We ran PBEsol on CoFe₅Ni₆ [Immm, no. 71] and found that its volume of the conventional unit cell (Z = 2) is 257.3 Å³ and its volume per atom is 10.72 Å³. We ran PBEsol on ordered Cd₀.₇₅Zn₀.₂₅Se [R3m, no. 160] and found that its volume of the conventional unit cell (hexagonal axes, 24 atoms) is 639.2 Å³. We ran r²SCAN+rVV10 on Sc2SeTe2 [R-3m] and found that its volume of the conventional unit cell (hexagonal axes, 15 atoms) is 411.8 Å³. When Al₄GaInN₂ [P6̄m2, no. 187] is calculated with PBEsol, the volume of the conventional unit cell is 107.9 Å³ and the number of formula units Z is 1.